First-principles data

NH4Cl (P-43m) by r²SCAN+rVV10 -> mass density 1.62 g/cm3, ΔE vs. competing phases -92 meV per atom, atomization energy per atom 3.28 eV atom⁻¹; vs measured: NH4Cl (solid, Pm-3m): density 1536 kg/m³, or 1.536 g/cm³ (293 K), cohesive energy 1779.4 kJ/mol (enthalpy of atomisation at 298 K)